DFT results

Task: estimate the r²SCAN shifted to the HSE06 gap result for Sc$_2$(CO$_3$)$_3$ (I2$_1$3).
Answer: refractive index in the long-wavelength limit 1.71, optical dielectric constant 2.91, refractive index n (λ = 589 nm) 1.73, ν$_d$ 42, absorption threshold for vertical transitions at α = 1 μm⁻¹ 6.59 eV and calculated E$_{onset}$ − E$_g$ 0.01 eV

Task: estimate the r²SCAN+U result for LiBaMnO$_3$ (Cmcm) (T = 300 K).
Answer: single-grain lattice thermal conductivity κ$_l$ (a axis, 100 nm grain) 2.2 W m-1 K-1, grain-interior phonon thermal conductivity parallel to b at 100 nm grain size 1.6 W m-1 K-1 and lattice thermal conductivity along the c axis within a single 100 nm grain 4.3 W m-1 K-1

Task: estimate the DFT-r2SCAN result for VRh$_6$Al (P4/mmm) (remark: metallic, and in good metals electrons carry most of the heat).
Answer: K/μ 1.93, compressional wave velocity 6.42 km/s, transverse sound velocity 3.55 km/s, mean sound velocity v$_m$ 3.96 km/s, Debye temp. 495 K and κ$_{ph}$,min 1.3 W m-1 K-1

Q: What does DFT-r2SCAN give for the 99Ru Mössbauer parameters of Mo$_2$RuB$_2$ (Pnnm)?
A: The Ru IS vs. Ru metal is -0.14 mm/s, the Ru quadrupole coupling constant is 0.50 mm/s, the V$_{zz}$(Ru) is 6.47 ×10²¹ V/m² and the quadrupole asymmetry parameter for ruthenium is 0.42.

Q: What does DFT-r2SCAN give for Na$_2$LiAlH$_6$ (Fm$\bar{3}$m)?
A: The d$_{NN}$(Al–H) is 1.74 Å, the d$_{NN}$(Li–H) is 1.91 Å and the d$_{NN}$(Na–H) is 2.58 Å.

Q: What does r²SCAN and HSE06 give for Ca5V3O13 (P63/m)?
A: The ε(0) is 10.1.

Task: estimate the PET-OMAD-S (machine-learned potential) result for CuBS2 (I-42d).
Answer: G$_{VRH}$ 63.52 GPa, E$_{Hill}$ 162.3 GPa, c$_{11}$ 183.8 GPa, c$_{12}$ 95.10 GPa, c$_{13}$ 92.54 GPa and c$_{33}$ 169.2 GPa

Task: estimate the DFT-r2SCAN result for the (10$\bar{1}$1) Sr$_3$CrN$_3$ surface (P6$_3$/m) (outermost layer Sr, subsurface Sr and N).
Answer: mean tensile surface stress (τ$_{11}$ + τ$_{22}$)/2 -0.1 N/m